Computed values

Q: What does rVV10 give for ZrMoS2Te2 [P-6m2, hexagonal]?
A: The total magnetic moment is 0.11 μB per formula unit.

Task: estimate the r²SCAN result for BaSrHfNbO6 [F-43m] (remark: the magnetic order is undecided).
Answer: magnetic moment 0.00 μB per formula unit

Q: What does r2SCAN+rVV10 give for Au2Sn2O3 [Pmn21, orthorhombic]?
A: The net magnetic moment is 0.00 μB/formula unit.

Q: What does r2SCAN+rVV10 give for RbLi2PuI6 [R3, rhombohedral]?
A: The total magnetic moment is 5.0 μB per formula unit.

Task: estimate the r²SCAN result for Mn3Fe2B2 [I41/amd, tetragonal].
Answer: net magnetic moment 0.00 μB/formula unit

Task: estimate the PBEsol+SOC result for Mn3Pt2 [P4/mmm, tetragonal] (remark: not the ground state; doubtful).
Answer: magnetic moment 8.84 μB/formula unit

Task: estimate the PBEsol result for CsTlVF2Br4 [I-4m2, tetragonal] (remark: another spin order may be lower).
Answer: total spin moment 1.00 μB per formula unit

Task: estimate the r²SCAN result for Mn15Ni16Ru [Fm-3m, cubic].
Answer: magnetic moment 73.04 μB/formula unit

Task: estimate the r2SCAN+rVV10 result for Co2(PO4)F [I41/amd, tetragonal].
Answer: total spin moment 0.00 μB/formula unit

Task: estimate the HSE06 result for V2SiO5 [I41/amd, tetragonal].
Answer: net magnetisation 0.00 μB per formula unit

Q: What does r²SCAN give for Zn29In2O32 [Amm2, orthorhombic]?
A: The total spin moment is 0.00 μB per formula unit.

Q: What does r²SCAN give for CaCuSb [P-62m, hexagonal]?
A: The magnetic moment is 0.00 μB per formula unit.

Task: estimate the r²SCAN result for CsNaSe2 [R-3m, rhombohedral].
Answer: total magnetic moment 0.00 μB per formula unit

Q: What does r²SCAN give for Lu2Ni2Zn [Immm, orthorhombic]?
A: The total magnetic moment per formula unit is 0.00 μB.

Task: estimate the r²SCAN result for KPt2Be2 [I4/mmm, tetragonal].
Answer: total magnetic moment 0.00 μB per formula unit

Task: estimate the r²SCAN result for MgHfSi2O7 [Imma, orthorhombic].
Answer: net magnetisation 0.00 μB per formula unit

Task: estimate the r²SCAN result for V2Ni9As [P4/mmm, tetragonal].
Answer: net magnetisation 1.83 μB per formula unit

Task: estimate the PBEsol result for MnCoFe2Ni2 [P2/m, monoclinic] (remark: another spin order may be lower).
Answer: total magnetic moment per formula unit 6.98 μB

Task: estimate the BLYP result for Co2NiCu [Cm, monoclinic] (remark: another spin order may be lower).
Answer: net magnetic moment 3.66 μB per formula unit

Task: estimate the r2SCAN+rVV10 result for LiZr3S6 [R-3, rhombohedral].
Answer: net magnetic moment 0.00 μB per formula unit

Task: estimate the r²SCAN result for V3Mn8Al [P3m1, trigonal].
Answer: total spin moment 2.68 μB/formula unit

Q: What does r²SCAN give for MnAl31O48 [P1] (remark: the magnetic order is undecided)?
A: The net magnetic moment per f.u. is 4.0 μ_B.

Task: estimate the r²SCAN result for Ba3CrN3 [Cmcm, orthorhombic].
Answer: net magnetic moment 0.00 μB per formula unit

Q: What does HSE06 give for MnTlSn [I4mm, tetragonal] (remark: doubtful: it relaxed to a cell whose proportions differ from the given one's by over 8%; another spin order may be lower)?
A: The net magnetic moment per f.u. is 4.37 μ_B.

Q: What does r2SCAN+rVV10 give for CuGaCOCl4 [P-1]?
A: The total spin moment is 0.00 μB/formula unit.

Q: What does r²SCAN give for HfTi2N [C2221, orthorhombic]?
A: The magnetic moment is 0.00 μB per formula unit.

Task: estimate the r²SCAN result for LuMn2Sn2 [I4/mmm, tetragonal] (remark: not the ground state).
Answer: magnetic moment per formula unit 0.00 μB

Q: What does r2SCAN+rVV10 give for InAl2P3 [Imm2, orthorhombic]?
A: The magnetic moment is 0.00 μB/formula unit.

Task: estimate the r2SCAN+rVV10 result for K3LiU3S8 [R-3m, rhombohedral].
Answer: magnetic moment 6.0 μB/formula unit

Task: estimate the r2SCAN+U result for Mn3RhO6 [P1].
Answer: total magnetic moment 12.0 μB/formula unit

Task: estimate the r²SCAN result for Ca2HfRuO6 [P21/c, monoclinic].
Answer: total spin moment 2.0 μB/formula unit

Q: What does PBEsol give for Mn2Al2SiGe [Imma, orthorhombic] (remark: another spin order may be lower)?
A: The magnetic moment per formula unit is 3.18 μB.